ZrNi4Cu [F-43m] by DFT (r2SCAN) -> density 8.73 g/cm³, energy above competing phases -38 meV/atom, cohesive energy 5.04 eV/atom, states at Fermi level 0.59 per eV per atom
LuZn2 [Imma] by r2SCAN+rVV10 -> density 9.28 g/cm³, energy above competing phases -42 meV/atom, cohesive energy 3.07 eV/atom, states at Fermi level 0.44 per eV per atom
Ti2W2N3 [R-3m] by DFT (r2SCAN) -> density 11.34 g/cm³, cohesive energy 6.85 eV/atom, states at Fermi level 0.33 per eV per atom
cubic perovskite BaSnO3 by DFT (PBE) -> density 6.93 g/cm³, energy above competing phases -7 meV/atom, cohesive energy 5.05 eV/atom; vs measured: density 7.24 g/cm³ (cubic, 298 K)
Lu3Ir [Pnma] by DFT (r2SCAN) -> density 12.14 g/cm³, energy above competing phases -5 meV/atom, cohesive energy 5.69 eV/atom, states at Fermi level 0.66 per eV per atom
BaBeNpN3 [Cmcm] by DFT (r2SCAN) -> density 7.85 g/cm³, cohesive energy 5.38 eV/atom
Ta5B4C [Pmmn] by DFT (PBE) -> density 14.00 g/cm³, energy above competing phases 18 meV/atom, cohesive energy 8.11 eV/atom, states at Fermi level 0.30 per eV per atom
NaCdIn [P-6m2] by DFT (r2SCAN) -> density 5.57 g/cm³, energy above competing phases 4 meV/atom, cohesive energy 1.70 eV/atom, states at Fermi level 0.30 per eV per atom